compound, space group, theory, result
tetragonal BAl4P4As, I-4, r²SCAN, unit cell volume 376.6 Å³; number of atoms in the cell 20
orthorhombic GaNaRb4P2, Ibam, r²SCAN, unit cell volume 1364 Å³; number of formula units Z 4; volume per atom 42.63 Å³
monoclinic HgCdZnMgSe4, Pm, GGA-PBE, unit cell volume (8 atoms) 221.0 Å³
tetragonal SrIn2F4, I4/mmm, vdW-DF-cx, unit cell volume 262.6 Å³; number of formula units Z 2
triclinic SnGe9, P-1, r²SCAN, unit cell volume 479.6 Å³; number of formula units Z 2; volume per atom 23.98 Å³
C16 NiZr2, -, revTPSS, unit cell volume 214.6 Å³; number of formula units Z 4
orthorhombic Li4TeSeO8, P2221, GGA-PBEsol, unit cell volume (28 atoms) 289.4 Å³
MnP-type NiSi, Pnma, HSE, unit cell volume 94.41 Å³; number of atoms in the cell 8
hexagonal BiCdRb, P63/mmc, r²SCAN, unit cell volume (6 atoms) 240.3 Å³
orthorhombic Cd3MgCsAs3, Pmm2, r2SCAN+rVV10, unit cell volume 216.4 Å³; number of formula units Z 1
monoclinic NiGeSe3, C2/m, r2SCAN+rVV10, unit cell volume (20 atoms) 465.2 Å³
tetragonal In3Ni2Lu12, I4/mmm, r²SCAN, unit cell volume 857.1 Å³; number of atoms in the cell 34
tetragonal Al5Ru4Co, P4/mmm, r²SCAN, unit cell volume (Z = 1) 129.2 Å³
orthorhombic HfPb2O6, Pbcn, r2SCAN+rVV10, unit cell volume 470.2 Å³; number of atoms in the cell 36
tetragonal TcNb3O10, I4/mmm, r²SCAN, unit cell volume 1550 Å³; number of formula units Z 8
tetragonal MoTa, P4/nmm, PET-OMAD-S (machine-learned potential), unit cell volume (4 atoms) 65.60 Å³
GdCu2, Imma, r²SCAN, unit cell volume (12 atoms) 215.3 Å³
trigonal Al6Cu3Pt, P3m1, GGA-PBEsol, unit cell volume (10 atoms) 149.5 Å³
monoclinic Cd2Rb2OSe2, C2/m, mBEEF, unit cell volume 395.0 Å³; number of atoms in the cell 14; volume per atom 28.22 Å³
Co5NiPt3, P31m, PET-OMat-S (machine-learned potential), unit cell volume (Z = 1) 115.0 Å³; volume per atom 12.78 Å³
monoclinic InGeTe, C2/m, r2SCAN+D3(BJ), unit cell volume 374.3 Å³; number of formula units Z 4
trigonal Cs3H2I, P-3m1, r2SCAN+rVV10, unit cell volume (Z = 1) 232.3 Å³
cubic Cu3Mg3P4, P-43m, GGA-PBE, unit cell volume (Z = 1) 181.4 Å³
triclinic SbCl2Br, P1, rVV10, unit cell volume (4 atoms) 129.9 Å³
orthorhombic V2Mg3O8, Cmce, PBE+U, unit cell volume 597.0 Å³; number of atoms in the cell 52
Sc6TeSe12, R-3, SOGGA, unit cell volume (hexagonal axes) 1335 Å³; number of formula units Z 3; volume per atom 23.43 Å³
orthorhombic MnNi15O16, Immm, r2SCAN+U, unit cell volume 1184 Å³; number of atoms in the cell 128
ZrVCu2Ga4, P4mm, r²SCAN, unit cell volume 121.3 Å³; number of formula units Z 1; volume per atom 15.16 Å³
Al6N5As, Cm, MACE-MPA-0 (machine-learned potential), unit cell volume 294.6 Å³; number of atoms in the cell 24
tetragonal Cr2GeO6, P42/mnm, r2SCAN+U, unit cell volume (18 atoms) 169.7 Å³
tetragonal Rh2CoYB, P4/mmm, r²SCAN, unit cell volume 69.70 Å³; number of atoms in the cell 5
hexagonal Ti4PN2S, P-6m2, SCAN, unit cell volume 97.01 Å³; number of atoms in the cell 8